DFT results

Calculations on O8SrV4 [P2_1/c, No. 14] with r2SCAN+U yield an E_f of -2.65 eV atom⁻¹.
With r²SCAN, we obtain for AuY2Zn16 [R3m, No. 160] an elastic constant C11 of 177 GPa, an elastic constant C12 of 66.4 GPa, an elastic constant C13 of 52.8 GPa, an elastic constant C33 of 186 GPa, an elastic constant C44 of 51.7 GPa and an elastic constant C14 of -3.3 GPa.
With r2SCAN+rVV10, we obtain for 83ZrO2-17Ta2O5 glass (mol%) (remark: a learned potential made the glass) a constant-volume specific heat (harmonic approximation, 100 K) of 0.155 kJ/(kg K), a constant-volume specific heat (harmonic approximation, 150 K) of 0.239 kJ/(kg K), a constant-volume specific heat (harmonic approximation, 200 K) of 0.304 kJ/(kg K), a constant-volume specific heat (harmonic approximation, 250 K) of 0.353 kJ/(kg K), a constant-volume specific heat (harmonic approximation, 300 K) of 0.388 kJ/(kg K) and a constant-volume specific heat (harmonic approximation, 400 K) of 0.434 kJ/(kg K).
Calculations on Ag2Ga2SSe3 [C2, No. 5] with r²SCAN (remark: signs depend on the cell's orientation) yield an ionic Pockels coefficient r12 of 0.96 pm/V, an ionic Pockels coefficient r32 of -1.35 pm/V, an ionic Pockels coefficient r43 of -1.36 pm/V, an ionic Pockels coefficient r61 of 0.69 pm/V, an ionic Pockels coefficient r63 of -0.71 pm/V and an ionic Pockels coefficient r52 of -0.59 pm/V.
With AM05, we obtain for TaAu2Cu [P4/mmm] an E_f of -0.08 eV atom⁻¹.
Calculations on BiS2Ti [P3m1, No. 156] with r2SCAN+rVV10 yield an Im ε_inter at ħω = 3 eV of 8.8 and an Im ε_inter at ħω = 5 eV of 7.6.
Calculations on Hg3MgTe5Zn [R3m, No. 160] (+2.4% uniaxial strain along [11-20], other dimensions held) with MACE-MPA-0 (machine-learned potential) yield a lowest zone-center optical phonon frequency (negative if imaginary) of 19.57 1/cm.
Calculations on a (10-1) slab of ClH2O2Tm [P2_1/m, No. 11] (Cl (out of OCl) termination above Tm, O (out of OCl) and H) with r2SCAN+rVV10 (remark: 4f levels left out) yield a position of filled surface states above the valence band edge of 0.44 eV, an offset of the empty surface band minimum below the bulk CBM of 0.10 eV and an isotropic surface stress f (tensile positive) of 0.8 N/m.